Calculated properties

r2SCAN+rVV10 run on Y10Os2Br15 in P-1 finished: energy above the convex hull = 5 meV per atom, crystal binding energy relative to isolated atoms = 4.77 eV per atom, DOS at the Fermi level = 0.11 per eV per atom, bare linear specific-heat coefficient γb = 7.0 mJ/(mol K²), crystal density = 5.03 g/cm^3, ΔHf (incl. SOC) = -1.699 eV per atom
DFT-r2SCAN run on La3Pd2B2N3 in I4/mmm finished: energy above the convex hull = 71 meV per atom, crystal binding energy relative to isolated atoms = 5.88 eV per atom, DOS at the Fermi level = 0.38 per eV per atom, bare linear specific-heat coefficient γb = 9.0 mJ/(mol K²), crystal density = 7.52 g/cm^3
DFT-r2SCAN run on Ni5Pt4Au in P4/mmm finished: energy above the convex hull = 32 meV per atom, crystal binding energy relative to isolated atoms = 5.02 eV per atom, DOS at the Fermi level = 1.02 per eV per atom, bare linear specific-heat coefficient γb = 24.1 mJ/(mol K²), crystal density = 15.87 g/cm^3, ΔHf (incl. SOC) = -0.077 eV per atom
r2SCAN+rVV10 run on Sn2BiSb in R-3m finished: energy above the convex hull = 40 meV per atom, crystal binding energy relative to isolated atoms = 3.04 eV per atom, DOS at the Fermi level = 0.43 per eV per atom, bare linear specific-heat coefficient γb = 4.08 mJ/(mol K²), crystal density = 7.96 g/cm^3, ΔHf (incl. SOC) = 0.033 eV per atom
DFT-r2SCAN run on Y2Co2Te in P6_3/mmc finished: energy above the convex hull = 0.0 meV per atom, crystal binding energy relative to isolated atoms = 4.73 eV per atom, DOS at the Fermi level = 0.36 per eV per atom, bare linear specific-heat coefficient γb = 4.30 mJ/(mol K²), crystal density = 6.29 g/cm^3, ΔHf (incl. SOC) = -0.733 eV per atom
DFT-r2SCAN run on La2PtAl6 in P-3m1 finished: energy above the convex hull = 106 meV per atom, crystal binding energy relative to isolated atoms = 4.52 eV per atom, DOS at the Fermi level = 0.53 per eV per atom, bare linear specific-heat coefficient γb = 11.25 mJ/(mol K²), crystal density = 5.68 g/cm^3, ΔHf (incl. SOC) = -0.621 eV per atom
DFT-r2SCAN run on RhCu5 in C2/m finished: energy above the convex hull = 15 meV per atom, crystal binding energy relative to isolated atoms = 4.14 eV per atom, DOS at the Fermi level = 0.41 per eV per atom, bare linear specific-heat coefficient γb = 5.76 mJ/(mol K²), crystal density = 9.77 g/cm^3
DFT-r2SCAN run on Fe2CrAl in P4/mmm finished: energy above the convex hull = 221 meV per atom, crystal binding energy relative to isolated atoms = 4.05 eV per atom, DOS at the Fermi level = 0.77 per eV per atom, bare linear specific-heat coefficient γb = 7.24 mJ/(mol K²), crystal density = 6.59 g/cm^3